r2SCAN+rVV10 run on Cs₂TiBr₄Cl₂ [C2/m] finished: field gradient Vzz (Cl) = 8.27 ×10²¹ V/m², field gradient's asymmetry (Cl) = 0.14, quadrupole coupling size (Cl) = 16.3 MHz, highest NQR line (Cl) = 8.19 MHz
HSE run on Pa₂Se₂S [R3̄m] finished: calculated band gap = 0.00 eV
r²SCAN run on Sr₂Mg₅As₃N₂ [I4/mmm] finished: interband ε2 (3 eV) = 5.5, interband ε2 (5 eV) = 8.7
r²SCAN run on CaGa2Sb2O7 [R32] finished: strongest Raman line = 603 cm-1, strongest Raman line percent of area = 24, strongest Raman line efficiency = 150 ×10⁻⁹ per cm per sr, total Raman efficiency = 620 ×10⁻⁹ per cm per sr, mean electronic permittivity = 3.59